compound  space group  theory  result
Tl2Rh2SnO6  C2/m  r²SCAN  unit cell volume 328.5 Å³; number of atoms in the cell 22; volume per atom 14.93 Å³
Al4P6S18  C2  r2SCAN+rVV10  unit cell volume 1144 Å³; number of atoms in the cell 56
HfAgGa  Amm2  HSE03  unit cell volume (Z = 2) 108.6 Å³
LaN5Y4  R-3m  r²SCAN  cell volume V (hexagonal axes) 462.2 Å³; number of atoms in the cell 30
AlP  Pa-3  GGA-PBEsol  unit-cell volume (16 atoms) 298.3 Å³
HfO8Ti2Zr  Pmmm  SevenNet-0+D3(BJ) (machine-learned potential)  unit-cell volume (12 atoms) 140.6 Å³
BeCd2ZnTe4  R3m  MS0  unit-cell volume (hexagonal axes, Z = 3) 718.3 Å³
CaIn6Ni2Pd2  Amm2  GGA-PBEsol  cell volume (22 atoms) 425.3 Å³